{"formula": "TiZnCd2", "sg": "P4/mmm", "xc": "HSE03", "remark": "doubtful: differences from other cells or methods may come from unequal k-meshes, smearings or other settings", "shear modulus (Hill average) [GPa]": 20.52, "Young's modulus (Hill average) [GPa]": 57.05, "elastic constant C11 [GPa]": 98.58, "elastic constant C12 [GPa]": 98.00, "elastic constant C13 [GPa]": 65.93, "elastic constant C33 [GPa]": 122.5}
{"formula": "HfZrO4", "sg": "P21", "xc": "hybrid DFT (HSE06)", "theoretical least direct gap [eV]": 5.85, "theoretical band gap with spin-orbit coupling [eV]": 5.68}
{"formula": "Y2VNi9", "sg": "P4/mmm", "xc": "DFT (r2SCAN)", "nearest neighbours (Ni–Ni) [Å]": 2.44, "nearest neighbours (V–Ni) [Å]": 2.44, "nearest neighbours (Y–Ni) [Å]": 2.64}
{"formula": "Ge5S2Te3", "sg": "Cm", "xc": "PET-OMat-S (machine-learned potential)", "lowest optical phonon at the zone centre (negative if imaginary) [cm⁻¹]": 38.18}